Computed values

At the r2SCAN level, BaLaON in Pca21 shows a density-of-states mass of conduction electrons of 0.46 m0, an effective DOS N$_c$ (T = 300 K) of 7.9e+18 per cm³, an energy distance from the lowest conduction band to the next of 0.29 eV, a m$_h$ of 2.0 m0, a m*$_{DOS}$,h of 2.0 m0 and a N$_V$ (300 K) of 7.3e+19 per cm³. At the r2SCAN level, NaYCd$_2$O$_4$ in No. 139 shows a density-of-states mass of conduction electrons of 0.23 m0, an effective DOS N$_c$ (T = 300 K) of 2.7e+18 per cm³, an energy distance from the lowest conduction band to the next of 3.79 eV, a m$_h$ of 1.1 m0, a m*$_{DOS}$,h of 3.8 m0 and a N$_V$ (300 K) of 1.8e+20 per cm³.